Computed values

Q: What does r2SCAN meta-GGA give for delafossite copper aluminum oxide (R-3m)?
A: The band edge's slope at 300 K (conduction edge at a fixed lattice) is -0.34 meV/K, the band edge's zero point shift (conduction edge at a fixed lattice) is -142 meV and the band edge's shift at 300 K (conduction edge at a fixed lattice) is -208 meV.

Task: estimate the EAM (force field) result for CoPd5 (Cmmm) (remark: without LO-TO splitting).
Answer: top optical phonon 227 cm-1

Task: estimate the r2SCAN meta-GGA result for Eu2H3Br (P-3m1).
Answer: mean on site force constant (Eu) 92 N/m, mean on site force constant (H) 44 N/m and mean on site force constant (Br) 47 N/m

Q: What does r2SCAN meta-GGA give for CaRuC (P4/nmm)?
A: The density is 4.442 g/cm³, the mean distance to the nearest neighbour is 2.396 Å, the lattice constant a is 3.759 Å, the lattice constant c is 8.104 Å and the mean distance from the Ru site to its 4 nearest neighbours is 2.069 Å.

Task: estimate the r²SCAN+rVV10 result for BaY2PdSe4 (Cmcm).
Answer: energy of formation -1.98 eV/atom

Task: estimate the r2SCAN meta-GGA result for Ba3WO6 (R-3) (at 600 K).
Answer: median free path (heat carriers) 21 nm, median speed (heat carriers) 2.0 km/s and median lifetime (heat carriers) 8.8 ps

Task: estimate the r²SCAN and HSE06 result for Ba2LaRuO6 (C2/m).
Answer: strongest infrared line 487 cm-1, strongest infrared line's intensity 2702 km/mol, total infrared intensity 13703 km/mol and highest polar longitudinal frequency 697 cm-1

Task: estimate the r²SCAN+U result for Ti2VO4 (Fdd2).
Answer: electron density of states mass 2.1 m_e, effective density of conduction states at 300 K 7.9e+19 per cm³, distance to the next conduction band of its spin 0.16 eV, distance to the conduction bottom of the other spin 0.55 eV, hole mass 3.9 m_e and hole density of states mass 4.0 m_e

Task: estimate the HSEsol result for Nowotny chimney-ladder Mn15Si26.
Answer: energy of formation -0.04 eV/atom

Q: What does N12 give for Cd4Zn2Se5Te (P3m1)?
A: The volume is 27.4 Å³/atom.

Task: estimate the SevenNet-0 (machine-learned potential) result for Ga3Al2As2Sb3 (R3m).
Answer: lowest optical phonon at the zone centre (negative if imaginary) 32.02 cm⁻¹

Q: What does r²SCAN + SOC give for Cu2CdGeTe2S2 (C2) (remark: The undoped crystal's own electrons and holes change the coefficient by 10 μV/K or more up to 10¹⁸ per cm³ at 600 K and up to 10¹⁹ at 900 K, and the second set's often at heavier doping and lower temperature too. Those values, of which some even have their sign reversed, hang on the gap, and on giving electrons and holes the same relaxation time. r2SCAN usually makes a gap too narrow. HSE06 gives these bands a gap of 0.97 eV)?
A: The undoped Seebeck coefficient (third, 300 K) is -538 μV/K, the undoped Seebeck coefficient (third, 600 K) is -263 μV/K and the undoped Seebeck coefficient (third, 900 K) is -165 μV/K.

Task: estimate the r2SCAN meta-GGA result for NiGa2 (I4/mmm).
Answer: bulk modulus 123 GPa

Q: What does r2SCAN meta-GGA give for Pd4Pt2Bi (C2/m)?
A: The volume is 16.2 Å³/atom.

Q: What does r2SCAN meta-GGA give for β-germanium nitride?
A: The thermal pressure at 300 K (a) is 0.90 MPa/K, the thermal pressure at 300 K (b) is 0.90 MPa/K and the thermal pressure at 300 K (c) is 1.1 MPa/K.

Q: What does r²SCAN with HSE06 band edges give for La incorporated on the Ba sublattice (La_Ba) in Ba2SrWO6 (R-3) (remark: further charges may be stable)?
A: The emission width at 300 K (hole capture at charge 0) is 0.65 eV.

Q: What does rev-vdW-DF2 give for Ni2Fe3 (Immm)?
A: The density of states within about 0.2 eV of the Fermi level is 0.925 states/eV per atom, the spin polarisation near the Fermi level is -29.10 % and the largest spin moment on one atom is 2.464 μB.
As measured, Fe0.6Ni0.4 (alloy, Fm-3m) has an ordered moment of 2.44 μB (polycrystal, for Fe, 298 K, disordered, neutron scattering).

Q: What does r2SCAN meta-GGA give for In2AlAs2Bi (Cm)?
A: The volume is 29.3 Å³/atom.

Q: What does HSE06 hybrid DFT give for the (10-12) surface of ZnTe (P6422) (ending in ZnTe over ZnTe and ZnTe, from the bulk band edges)?
A: The surface electron affinity is 4.11 eV.
Experimentally, ZnTe (F-43m) has a surface electron affinity of 3.5 eV (approximate value).

Q: What does MACE-MPA-0 (machine-learned potential) give for Ta3Al (P4/mmm)?
A: The volume is 17.4 Å³/atom.

Q: What does r2SCAN meta-GGA give for Rb2LiIrBr6 (P-3m1) (-1.2% biaxial strain in the (11-20) plane)?
A: The lowest optical phonon at the zone centre (negative if imaginary) is 26.35 cm⁻¹, the mean electronic relative permittivity is 3.338 and the long-wavelength refractive index (mean over directions) is 1.827.

Task: estimate the r²SCAN+U result for Sr3LaFe2O8 (Amm2).
Answer: energy above hull 7 meV/atom and density 5.68 g/cm³

Q: What does r²SCAN+rVV10 give for K2Yb2BiSb (P4mm)?
A: The quadrupole coupling size (Sb) is 57.3 MHz and the highest NQR line (Sb) is 17.2 MHz.

Q: What does r2SCAN meta-GGA give for Sr8Ni7H24 (P-3m1)?
A: The calculated band gap is 0.00 eV.

Task: estimate the r2SCAN meta-GGA result for Y6Se5S (C2/m).
Answer: shear modulus 42 GPa and Young's modulus 107 GPa

Task: estimate the HSE06, on the structure from r²SCAN+U, of the electrons alone, at long wavelengths result for ScVO3 (Pnma).
Answer: birefringence 0.206

Q: What does HSE06 hybrid DFT give for Tb on Zn's site in Zn2Sn2As3N (C2) (remark: 4f levels left out)?
A: The transition level above valence band (+1/0) is 0.28 eV and the transition level below conduction band (+1/0) is 0.00 eV.

Q: What does r²SCAN+rVV10 give for PaHTeBr (R3m)?
A: The interband ε2 (0.5 eV) is 4.9, the interband ε2 (0.75 eV) is 2.4, the interband ε2 (1 eV) is 1.4, the interband ε2 (1.25 eV) is 1.4, the interband ε2 (1.5 eV) is 1.3 and the interband ε2 (2 eV) is 1.6.

Task: estimate the r²SCAN+rVV10 with HSE06 band edges result for hexagonal TaB2 (0001)/rhombohedral ZnSnF6 (01-12) (remark: this method failed a lab check: a barrier's change between two metals on one substrate).
Answer: electron barrier 0.18 eV and hole barrier 6.15 eV

Q: What does PET-OMat-S+D3(BJ) (machine-learned potential) give for a sheet of CuI (P-3m1) (1 layer)?
A: The cleavage energy is 0.37 J/m2.

Q: What does r2SCAN meta-GGA give for Ti10Si3Sb3 (P-62m)?
A: The reflectance (450 nm) is 45 %, the reflectance (550 nm) is 53 %, the reflectance (633 nm) is 54 % and the reflectance (650 nm) is 54 %.

Task: estimate the r2SCAN meta-GGA result for Ir4InB4 (P42/n).
Answer: elastic constant (C16) 11.4 GPa